Calculated properties

[r2SCAN+rVV10] C10H9NO2Se (space group P-1): number of electrons in occupied 2p states per C atom = 2.7, band center ε_2p − E_VBM of occupied C states = -5.18 eV, number of electrons in occupied 1s states per H atom = 0.7, band center ε_1s − E_VBM of occupied H states = -5.61 eV, number of electrons in occupied 2p states per O atom = 4.6, band center ε_2p − E_VBM of occupied O states = -3.81 eV
[r2SCAN+rVV10] C27H18Br2 (space group C2): number of electrons in occupied 2p states per C atom = 3.1, number of electrons in occupied 1s states per H atom = 0.7, band center ε_1s − E_VBM of occupied H states = -5.51 eV, number of electrons in occupied 4p states per Br atom = 5.1, band center ε_4p − E_VBM of occupied Br states = -2.46 eV
[r2SCAN+rVV10] cadmium bismuth antimonide CdBiSb (space group P3m1): number of electrons in occupied 5s states per Sb atom = 1.8, centroid of the occupied Sb 5s PDOS (EF = 0) = -9.25 eV, number of electrons in occupied 5p states per Sb atom = 3.6, centroid of the occupied Sb 5p PDOS (EF = 0) = -2.87 eV
[r2SCAN] SrIr6SiSb3 (space group P-6m2): number of electrons in occupied 5p states per Sb atom = 3.4, centroid of the occupied Sb 5p PDOS (EF = 0) = -4.88 eV
[r2SCAN+U] AgCr3O9 (space group C2221): number of electrons in occupied 4d states per Ag atom = 9.7, centroid of the occupied Ag 4d PDOS (EF = 0) = -2.44 eV, number of electrons in occupied 3d states per Cr atom = 3.9, centroid of the occupied Cr 3d PDOS (EF = 0) = -5.24 eV, number of electrons in occupied 2p states per O atom = 4.6, centroid of the occupied O 2p PDOS (EF = 0) = -4.20 eV
[r2SCAN+U] MnFe2Ti3(PO4)6 (space group P1): number of electrons in occupied 3d states per Mn atom = 5.2, band center ε_3d − E_VBM of occupied Mn states = -1.76 eV, number of electrons in occupied 3d states per Fe atom = 6.1, band center ε_3d − E_VBM of occupied Fe states = -4.21 eV, number of electrons in occupied 3d states per Ti atom = 1.9, band center ε_3d − E_VBM of occupied Ti states = -5.95 eV
[r2SCAN+U] LaTi4(PO4)6 (space group P1): number of electrons in occupied 5d states per La atom = 1.0, band center ε_5d − E_VBM of occupied La states = -6.17 eV, number of electrons in occupied 4f states per La atom = 0.2, band center ε_4f − E_VBM of occupied La states = -4.83 eV, number of electrons in occupied 3d states per Ti atom = 1.9, band center ε_3d − E_VBM of occupied Ti states = -6.06 eV
[r2SCAN] magnesium copper aluminum silicide Mg9Cu2Al3Si7 (space group P-6): number of electrons in occupied 3d states per Cu atom = 9.8, centroid of the occupied Cu 3d PDOS (EF = 0) = -4.05 eV, number of electrons in occupied 3p states per Al atom = 2.4, centroid of the occupied Al 3p PDOS (EF = 0) = -4.66 eV, number of electrons in occupied 3p states per Si atom = 3.9, centroid of the occupied Si 3p PDOS (EF = 0) = -2.93 eV
[r2SCAN+U] calcium cobalt tin oxide CaCoSnO4 (space group Imma): number of electrons in occupied 3d states per Co atom = 7.2, band center ε_3d − E_VBM of occupied Co states = -2.47 eV, number of electrons in occupied 5s states per Sn atom = 0.7, band center ε_5s − E_VBM of occupied Sn states = -6.73 eV, number of electrons in occupied 5p states per Sn atom = 0.9, band center ε_5p − E_VBM of occupied Sn states = -4.38 eV
[r2SCAN] Nd2Co2SiC (space group Immm): number of electrons in occupied 2p states per C atom = 3.3, centroid of the occupied C 2p PDOS (EF = 0) = -3.71 eV
[r2SCAN] LaPt4Bi intermetallic (space group F-43m): number of electrons in occupied 5d states per La atom = 2.2, centroid of the occupied La 5d PDOS (EF = 0) = -3.77 eV, number of electrons in occupied 4f states per La atom = 0.3, centroid of the occupied La 4f PDOS (EF = 0) = -2.32 eV, number of electrons in occupied 5d states per Pt atom = 8.9, centroid of the occupied Pt 5d PDOS (EF = 0) = -3.47 eV
[r2SCAN+U] titanium oxide Ti2O3 (space group Cm): number of electrons in occupied 3d states per Ti atom = 2.1, band center ε_3d − E_VBM of occupied Ti states = -3.50 eV, number of electrons in occupied 2p states per O atom = 5.0, band center ε_2p − E_VBM of occupied O states = -5.17 eV
[r2SCAN+rVV10] C8H16N4O2 (space group P21/c): number of electrons in occupied 2p states per C atom = 2.7, band center ε_2p − E_VBM of occupied C states = -5.90 eV, number of electrons in occupied 1s states per H atom = 0.7, band center ε_1s − E_VBM of occupied H states = -5.82 eV, number of electrons in occupied 2p states per O atom = 4.4, band center ε_2p − E_VBM of occupied O states = -4.12 eV
[r2SCAN] La8NiRuRh2 intermetallic (space group P2/m): number of electrons in occupied 5d states per La atom = 2.1, centroid of the occupied La 5d PDOS (EF = 0) = -1.79 eV, number of electrons in occupied 4f states per La atom = 0.2, centroid of the occupied La 4f PDOS (EF = 0) = -2.00 eV, number of electrons in occupied 3d states per Ni atom = 8.8, centroid of the occupied Ni 3d PDOS (EF = 0) = -2.34 eV
[r2SCAN] lanthanum palladium platinum germanide La2Pd3PtGe4 (space group P-4m2): number of electrons in occupied 5d states per La atom = 2.1, centroid of the occupied La 5d PDOS (EF = 0) = -2.59 eV, number of electrons in occupied 4f states per La atom = 0.2, centroid of the occupied La 4f PDOS (EF = 0) = -2.03 eV, number of electrons in occupied 4d states per Pd atom = 9.2, centroid of the occupied Pd 4d PDOS (EF = 0) = -3.70 eV
[r2SCAN] lanthanum ruthenium silicide La2Ru2Si (space group C2/c): number of electrons in occupied 5d states per La atom = 2.2, centroid of the occupied La 5d PDOS (EF = 0) = -2.24 eV, number of electrons in occupied 4f states per La atom = 0.2, centroid of the occupied La 4f PDOS (EF = 0) = -1.60 eV, number of electrons in occupied 4d states per Ru atom = 7.4, centroid of the occupied Ru 4d PDOS (EF = 0) = -2.07 eV